{"compound": "orthorhombic Ta3La2O8S2", "space_group": "Pnnm, #58", "method": "r2SCAN", "E_above_hull [meV atom⁻¹]": 0.0, "cohesive energy per atom [eV/atom]": 7.12, "crystal density [g/cm^3]": 7.51, "spin-orbit-corrected formation energy per atom [eV/atom]": -3.096}
{"compound": "tetragonal Cu4Pt15Mn", "space_group": "P4/mmm, #123", "method": "r2SCAN", "average atomic basin volume of manganese from Bader analysis [Å^3]": 9.4, "average atomic basin volume of platinum from Bader analysis [Å^3]": 16.1, "average atomic basin volume of copper from Bader analysis [Å^3]": 9.9}